DFT results

Rb₂Se₂ in #189 / r2SCAN+rVV10 / bulk modulus 17 GPa